First-principles data

* La$_{7}$Pt$_{2}$Te$_{2}$ (Imm2): DFT-r2SCAN energy above hull 54 meV/atom, cohesive energy 5.07 eV/atom, states at Fermi level 0.86 per eV per atom, unenhanced Sommerfeld coefficient 22.2 mJ/(mol K²), density 7.58 g/cm³, formation energy with spin-orbit coupling -1.116 eV/atom
* Cr$_{2}$Rh$_{3}$Ir$_{3}$ (Pm): DFT-r2SCAN energy above hull 33 meV/atom, cohesive energy 5.75 eV/atom, states at Fermi level 0.90 per eV per atom, unenhanced Sommerfeld coefficient 16.96 mJ/(mol K²), density 15.1 g/cm³, formation energy with spin-orbit coupling -0.173 eV/atom
* Sc$_{4}$SiSb (P2$_{1}$/m): DFT-r2SCAN energy above hull 90 meV/atom, cohesive energy 4.61 eV/atom, states at Fermi level 0.68 per eV per atom, unenhanced Sommerfeld coefficient 9.60 mJ/(mol K²), density 4.20 g/cm³, formation energy with spin-orbit coupling -0.719 eV/atom
* Ag$_{2}$CuTeSe$_{4}$ (I$\bar{4}$): r2SCAN+rVV10 energy above hull 112 meV/atom, cohesive energy 2.97 eV/atom, states at Fermi level 0.55 per eV per atom, unenhanced Sommerfeld coefficient 10.40 mJ/(mol K²), density 5.80 g/cm³, formation energy with spin-orbit coupling 0.006 eV/atom
* Ni$_{2}$GaGe$_{2}$ (Pmmn): DFT-r2SCAN energy above hull 100 meV/atom, cohesive energy 4.16 eV/atom, states at Fermi level 0.29 per eV per atom, unenhanced Sommerfeld coefficient 3.45 mJ/(mol K²), density 7.93 g/cm³
* Hf$_{2}$W$_{3}$Si$_{4}$ (P2$_{1}$/c): DFT-r2SCAN energy above hull 37 meV/atom, cohesive energy 6.65 eV/atom, states at Fermi level 0.51 per eV per atom, unenhanced Sommerfeld coefficient 10.80 mJ/(mol K²), density 12.25 g/cm³, formation energy with spin-orbit coupling -0.489 eV/atom
* Sc$_{2}$GeSe (Pmmn): DFT-r2SCAN energy above hull 8 meV/atom, cohesive energy 5.03 eV/atom, states at Fermi level 0.15 per eV per atom, unenhanced Sommerfeld coefficient 1.36 mJ/(mol K²), density 4.80 g/cm³
* V$_{2}$Ni$_{3}$Si (P6$_{3}$/mmc): DFT-r2SCAN energy above hull 0.0 meV/atom, cohesive energy 5.09 eV/atom, states at Fermi level 0.46 per eV per atom, unenhanced Sommerfeld coefficient 6.48 mJ/(mol K²), density 7.26 g/cm³
* TiFe$_{2}$Al$_{5}$ (I4/mmm): DFT-r2SCAN energy above hull 22 meV/atom, cohesive energy 4.32 eV/atom, states at Fermi level 0.47 per eV per atom, unenhanced Sommerfeld coefficient 8.88 mJ/(mol K²), density 4.33 g/cm³
* Co2MoAl (P4/mmm): DFT-r2SCAN energy above hull 59 meV/atom, cohesive energy 4.88 eV/atom, states at Fermi level 0.32 per eV per atom, unenhanced Sommerfeld coefficient 3.04 mJ/(mol K²), density 8.09 g/cm³
* Ti5RhPt4 (P4/mmm): DFT-r2SCAN energy above hull 28 meV/atom, cohesive energy 6.10 eV/atom, states at Fermi level 0.67 per eV per atom, unenhanced Sommerfeld coefficient 15.8 mJ/(mol K²), density 12.22 g/cm³, formation energy with spin-orbit coupling -0.932 eV/atom
* RhInSn (I4/mmm): DFT-r2SCAN energy above hull 48 meV/atom, cohesive energy 4.12 eV/atom, states at Fermi level 0.53 per eV per atom, unenhanced Sommerfeld coefficient 3.72 mJ/(mol K²), density 8.82 g/cm³, formation energy with spin-orbit coupling -0.414 eV/atom
* Mg3Pd2Au3 (Pmmm): DFT-r2SCAN energy above hull 23 meV/atom, cohesive energy 3.53 eV/atom, states at Fermi level 0.32 per eV per atom, unenhanced Sommerfeld coefficient 6.08 mJ/(mol K²), density 11.06 g/cm³, formation energy with spin-orbit coupling -0.586 eV/atom
* HfZr3Mo8 (R3m): DFT-r2SCAN energy above hull 0.0 meV/atom, cohesive energy 5.85 eV/atom, states at Fermi level 0.52 per eV per atom, unenhanced Sommerfeld coefficient 14.6 mJ/(mol K²), density 9.28 g/cm³, formation energy with spin-orbit coupling -0.140 eV/atom
* ErMoC$_{2}$ (Pnma): DFT-r2SCAN energy above hull 21 meV/atom, states at Fermi level 0.35 per eV per atom, unenhanced Sommerfeld coefficient 3.28 mJ/(mol K²), density 9.39 g/cm³
* La$_{4}$Bi$_{2}$SbTe (P2/m): r2SCAN+rVV10 energy above hull 4 meV/atom, cohesive energy 4.93 eV/atom, states at Fermi level 0.30 per eV per atom, unenhanced Sommerfeld coefficient 5.68 mJ/(mol K²), density 7.19 g/cm³, formation energy with spin-orbit coupling -1.514 eV/atom
* HfZr$_{2}$TiO (P4/mmm): DFT-r2SCAN energy above hull 76 meV/atom, cohesive energy 6.21 eV/atom, states at Fermi level 0.94 per eV per atom, unenhanced Sommerfeld coefficient 11.10 mJ/(mol K²), density 8.12 g/cm³, formation energy with spin-orbit coupling -1.162 eV/atom
* Ag$_{2}$Au$_{9}$Al$_{4}$ (P$\bar{3}$m1): DFT-r2SCAN energy above hull 81 meV/atom, cohesive energy 3.59 eV/atom, states at Fermi level 0.26 per eV per atom, unenhanced Sommerfeld coefficient 9.2 mJ/(mol K²), density 13.11 g/cm³, formation energy with spin-orbit coupling -0.212 eV/atom
* Y$_{2}$Cu$_{2}$Sn (Cmmm): DFT-r2SCAN energy above hull 42 meV/atom, cohesive energy 4.36 eV/atom, states at Fermi level 0.71 per eV per atom, unenhanced Sommerfeld coefficient 8.40 mJ/(mol K²), density 6.63 g/cm³, formation energy with spin-orbit coupling -0.506 eV/atom
* Eu$_{3}$Bi$_{2}$S$_{4}$F$_{4}$ (I4/mmm): r2SCAN+rVV10 energy above hull 16 meV/atom, cohesive energy 4.70 eV/atom, states at Fermi level 1.09 per eV per atom, unenhanced Sommerfeld coefficient 33.4 mJ/(mol K²), density 6.83 g/cm³, formation energy with spin-orbit coupling -2.519 eV/atom
* Sr$_{2}$PdCmO$_{6}$ (P2$_{1}$/c): DFT-r2SCAN energy above hull 20 meV/atom, cohesive energy 5.18 eV/atom, states at Fermi level 0.40 per eV per atom, unenhanced Sommerfeld coefficient 1.13 ×10⁻⁴ k_B/K per atom, density 7.49 g/cm³, net moment 6 μB per formula unit
* AgCd$_{2}$GaO$_{4}$ (I$\bar{4}$2m): DFT-r2SCAN energy above hull 80 meV/atom, cohesive energy 3.66 eV/atom, states at Fermi level 0.011 per eV per atom, unenhanced Sommerfeld coefficient 0.24 mJ/(mol K²), density 6.53 g/cm³
* Mg$_{3}$PdIn (C2/m): DFT-r2SCAN energy above hull 21 meV/atom, cohesive energy 2.70 eV/atom, states at Fermi level 0.25 per eV per atom, unenhanced Sommerfeld coefficient 2.95 mJ/(mol K²), density 4.75 g/cm³
* HfTaGe (I4/mmm): DFT-r2SCAN energy above hull 9 meV/atom, cohesive energy 6.70 eV/atom, states at Fermi level 0.38 per eV per atom, unenhanced Sommerfeld coefficient 2.73 mJ/(mol K²), density 13.12 g/cm³, formation energy with spin-orbit coupling -0.633 eV/atom
* PtZn$_{6}$Ga$_{12}$ (R$\bar{3}$): DFT-r2SCAN energy above hull 85 meV/atom, cohesive energy 2.58 eV/atom, states at Fermi level 0.33 per eV per atom, unenhanced Sommerfeld coefficient 15.0 mJ/(mol K²), density 7.15 g/cm³, formation energy with spin-orbit coupling -0.016 eV/atom
* ZrTi$_{4}$Ni$_{2}$ (Cmmm): DFT-r2SCAN energy above hull 83 meV/atom, cohesive energy 4.99 eV/atom, states at Fermi level 1.11 per eV per atom, unenhanced Sommerfeld coefficient 18.27 mJ/(mol K²), density 5.82 g/cm³
* Sr$_{2}$Pd$_{2}$Ga$_{3}$ (C2/m): DFT-r2SCAN energy above hull 77 meV/atom, cohesive energy 3.54 eV/atom, states at Fermi level 0.40 per eV per atom, unenhanced Sommerfeld coefficient 6.58 mJ/(mol K²), density 5.96 g/cm³
* Ta$_{3}$W$_{2}$Mo (Cmmm): DFT-r2SCAN energy above hull 11 meV/atom, cohesive energy 7.70 eV/atom, states at Fermi level 0.72 per eV per atom, unenhanced Sommerfeld coefficient 10.26 mJ/(mol K²), density 16.65 g/cm³, formation energy with spin-orbit coupling -0.133 eV/atom
* TaWMn$_{4}$ (P$\bar{3}$m1): DFT-r2SCAN energy above hull 59 meV/atom, cohesive energy 4.80 eV/atom, states at Fermi level 0.75 per eV per atom, unenhanced Sommerfeld coefficient 10.68 mJ/(mol K²), density 11.74 g/cm³, formation energy with spin-orbit coupling 0.006 eV/atom
* YCu$_{4}$Ga$_{6}$ (P$\bar{6}$m2): DFT-r2SCAN energy above hull 83 meV/atom, cohesive energy 3.57 eV/atom, states at Fermi level 0.32 per eV per atom, unenhanced Sommerfeld coefficient 8.2 mJ/(mol K²), density 7.43 g/cm³
* Sc$_{4}$RhPd$_{2}$Ag (R$\bar{3}$m): DFT-r2SCAN energy above hull 8 meV/atom, cohesive energy 4.86 eV/atom, states at Fermi level 0.54 per eV per atom, unenhanced Sommerfeld coefficient 10.16 mJ/(mol K²), density 6.94 g/cm³
* SrCu$_{2}$AlSe$_{4}$ (I$\bar{4}$2m): DFT-r2SCAN energy above hull 69 meV/atom, cohesive energy 3.87 eV/atom, states at Fermi level 0.45 per eV per atom, unenhanced Sommerfeld coefficient 8.48 mJ/(mol K²), density 5.09 g/cm³